First-principles data

We ran r²SCAN on WMo (P4/nmm, No. 129) and found that its G-modulus is 143 GPa, its modulus of elasticity is 369 GPa, its Poisson ratio is 0.29, its volumetric mass density is 14.7 g/cm³, its incompressibility K is 296 GPa and its universal anisotropy index A^U is 0.14. When the interface of Ga0.875In0.125Sb with AlSb0.75As0.25 on AlSb0.75As0.25(001) is calculated with HSE06 + spin-orbit coupling, the barrier height for electrons going from Ga0.875In0.125Sb to AlSb0.75As0.25 is 0.302 eV, the barrier height for holes going from Ga0.875In0.125Sb to AlSb0.75As0.25 is 0.681 eV, the computed band gap of Ga0.875In0.125Sb is 0.491 eV and the computed band gap of AlSb0.75As0.25 is 1.473 eV. When BaNi2As2 (C2/c) is calculated with r²SCAN, the volume per atom is 19.9 Å³ per atom. When the F<sub>O</sub>–F<sub>O</sub> complex in wurtzite beryllium monoxide (P6<sub>3</sub>mc, No. 186) is calculated with HSE06, the complex binding energy for Fermi level at the valence band maximum (energy released on pairing) is -0.72 eV, the complex binding energy for Fermi level in the middle of the gap (energy released on pairing) is -0.72 eV and the complex binding energy for neutral defects (energy released on pairing) is 2.27 eV. We ran r²SCAN on Ca<sub>4</sub>CeN<sub>4</sub> (C2/m, No. 12) (at T = 600 K) and found that its phononic part of the thermal conductivity for heat flow along the crystallographic a axis is 2.0 W/(m K), its κ<sub>L</sub>,b is 3.1 W/(m K) and its c-axis lattice thermal conductivity is 2.0 W/(m K). When CaY<sub>4</sub>S<sub>7</sub> (Cm, No. 8) (at T = 300 K) is calculated with r²SCAN, the median free path of the heat carriers is 6.7 nm, the median phonon group velocity (heat-carrying modes) is 2.5 km s⁻¹ and the median phonon lifetime (heat-carrying modes) is 2.5 ps. When Sc<sub>2</sub>Si<sub>9</sub>B<sub>36</sub>C (Cm, No. 8) is calculated with r²SCAN, the hole eff. mass (9° from a) is 0.66 m_0, the m<sub>h</sub>* (9° from c*) is 0.91 m_0 and the hole mass along the b-axis is 0.93 m_0. We ran r2SCAN with HSE06 band edges on a Ti<sub>Ta</sub> center in M-type lutetium orthotantalate (in the growth regime where the defect forms most readily) and found that its formation energy in the +1 charge state with the Fermi level at the valence band maximum is 0.96 eV, its formation energy in the 0 charge state with the Fermi level at the valence band maximum is 1.55 eV, its formation energy in the -1 charge state with the Fermi level at the valence band maximum is 2.58 eV and its formation energy in the -2 charge state with the Fermi level at the valence band maximum is 7.77 eV. We ran SCAN on YCu<sub>2</sub> (Imma, No. 74) and found that its ΔH<sub>f</sub> is -0.30 eV per atom. When NiGe<sub>3</sub>P<sub>4</sub> (I-42m, No. 121) (at T = 600 K) is calculated with r²SCAN, the frequency at which the normalised accumulated lattice thermal conductivity reaches 50% is 73 1/cm and the frequency at which the normalised accumulated lattice thermal conductivity reaches 90% is 128 1/cm. When lithium nitridoferrate(III) (Ibam, No. 72) is calculated with r²SCAN, the largest phonon frequency in the Brillouin zone is 714 1/cm, the highest long-wavelength LO phonon frequency ω<sub>LO</sub> is 686 1/cm, the average phonon frequency ⟨ω⟩ is 410 1/cm, the Θ<sub>D</sub> from the first moment of the phonon DOS is 786 K, the widest phononic band gap is 0 1/cm and the ZPVE is 76.2 meV per atom. When LiAcIr2Ga2 (P-3m1) is calculated with r²SCAN, the electric field gradient (EFG) V<sub>zz</sub> at lithium nuclei is 0.02 ×10²¹ V/m², the electric field gradient (EFG) V<sub>zz</sub> at actinium nuclei is -26.8 ×10²¹ V/m², the asymmetry parameter of the electric field gradient at Ac is 0.00, the electric field gradient (EFG) V<sub>zz</sub> at gallium nuclei is 5.93 ×10²¹ V/m², the asymmetry parameter of the electric field gradient at Ga is 0.00 and the magnitude of the Ga quadrupole coupling constant is 24.5 MHz. We ran r2SCAN, for the best-conducting or the mean polarisation on Ca<sub>3</sub>Y<sub>2</sub>C<sub>10</sub> (C2/m, No. 12) and found that its energy of the first plasmon for the polarisation of highest conductivity or averaged over polarisations is 2.08 eV. We ran r²SCAN on ZrTaCr (Imma) and found that its ratio of absorption cross-section to particle volume for a small sphere suspended in water at wavelengths of 400 to 700 nm is 13 μm²/μm³ and its ratio of absorption cross-section to particle volume for a small sphere suspended in water at wavelengths of 700 to 1350 nm is 3.6 μm²/μm³. When C<sub>4</sub>H<sub>10</sub>Se (P1, No. 1) (+1.5% biaxial strain parallel to (010)) is calculated with rVV10, the reciprocal of the direction-averaged inverse hole effective mass is 5.676 m_0. When BaCdSbF (P4/nmm, No. 129) is calculated with r2SCAN+rVV10, the vibrational free energy F<sub>vib</sub> at T = 50 K is 22 meV per atom, the vibrational free energy F<sub>vib</sub> at T = 100 K is 15 meV per atom, the vibrational free energy F<sub>vib</sub> at T = 200 K is -11 meV per atom, the vibrational free energy F<sub>vib</sub> at T = 298 K is -49 meV per atom, the vibrational free energy F<sub>vib</sub> at T = 600 K is -209 meV per atom and the vibrational free energy F<sub>vib</sub> at T = 1000 K is -481 meV per atom.